Computed values

Within DFT (r2SCAN), NbGaGe in Cmcm is found to have a ΔE_f of -0.4 eV per atom.